DFT results

Within r2SCAN, Mn8Co3Ni3Cu2 (Pm-3m) is found to have a magnetic moment per formula unit of 36.73 μB.

Within PBEsol, WHfMoO6 (P1) (remark: not the ground state; doubtful) is found to have a magnetic moment per formula unit of 1.74 μB.

Cs2PbV3F12 (C2/m) was studied in r2SCAN+U, where its magnetic moment per formula unit equals 7.00 μB.

Within r2SCAN, Li3SnBi2 (I41/amd) is found to have a magnetic moment per formula unit of 0.00 μB.

Within PBEsol, paraelectric hexagonal YMnO3 (remark: other calculations of this phase find no net moment) is found to have a magnetic moment per formula unit of 4.0 μB.

CeCoCu (Pnma) was studied in r2SCAN, where its magnetic moment per formula unit equals 0.00 μB.

Within LDA, Y12Fe5Pb (Immm) (remark: the magnetic order is undecided) is found to have a magnetic moment per formula unit of 1.22 μB.

La6ZnSb15 (Imm2) was studied in r2SCAN+rVV10, where its magnetic moment per formula unit equals 0.00 μB.

Pd3Ag2S (P4132) was studied in r2SCAN, where its magnetic moment per formula unit equals 0.00 μB.

RhAsS (P213) was studied in r2SCAN+rVV10, where its magnetic moment per formula unit equals 0.00 μB.

NaAgAl2O4 (Pc) was studied in r2SCAN+rVV10, where its magnetic moment per formula unit equals 0.00 μB.

Within r2SCAN+rVV10, Nb2AlC MAX phase (P63/mmc) is found to have a magnetic moment per formula unit of 0.00 μB.